Calculated properties

r²SCAN gives Ga₂SrSi₂ (I4/mmm, #139) a R at λ = 450 nm of 57 %, a R at λ = 550 nm of 55 %, a R at λ = 633 nm of 57 % and a R at λ = 650 nm of 58 %.

r²SCAN predicts that Rh₅Ru₄ (I4/mmm, #139) has a R at λ = 450 nm of 77 %, a R at λ = 550 nm of 81 %, a R at λ = 633 nm of 80 % and a R at λ = 650 nm of 80 %.